## Al3Fe2Mn (P4/mmm, no. 123), at 8 gigapascals
DFT (PBEsol) results
softest optical mode frequency at q = 0 (negative if unstable): 184.7 cm-1

## D019 PtCo3, Co 2p core-level photoemission, reference: CoTe2, in space group 164
DFT (r2SCAN) results
Fermi-level-referenced binding energy (BE): 778.42 eV
core-level shift: 0.36 eV
initial-state contribution to the core-level shift: 0.88 eV
final-state relaxation component of ΔBE: -0.53 eV

## PdIn2SnBi (P3m1)
LDA (VWN) results
theoretical E_gap: 0.00 eV

## CaScAlSiO6 (P21/c)
DFT (r2SCAN) results
distance to the convex hull: 11 meV atom⁻¹
cohesive energy: 6.59 eV/atom
ρ: 3.35 g/cm3

## ZnCuLa (C2/m, no. 12)
DFT (r2SCAN) results
size of the Cu NMR quadrupolar coupling C_Q: 39.1 MHz
highest nuclear quadrupole resonance frequency of copper: 19.7 MHz
V_zz(Zn): 3.00 ×10²¹ V/m²
zinc electric field gradient (EFG) asymmetry parameter: 0.02
size of the Zn NMR quadrupolar coupling C_Q: 8.86 MHz
highest nuclear quadrupole resonance frequency of zinc: 2.66 MHz

## PdLaMgSi2 (I-4m2, no. 119), (100)-oriented surface, 8.3 Å thick layer
hybrid DFT (HSE06) results
electronic density of states near the Fermi level (within about 0.2 eV): 0.428 states/eV per atom

## SnGaPt (F-43m, no. 216)
DFT (r2SCAN) results
D(E_F) with spin-orbit interaction: 0.29 per eV per atom

## Zn2Sn2As3P (C2), interstitial H, in the growth that favours it most
r2SCAN+rVV10 with HSE06 band edges results
defect formation energy of the +1 charge state for E_F at the valence band edge: 1.02 eV
defect formation energy of the -1 charge state for E_F at the valence band edge: 2.72 eV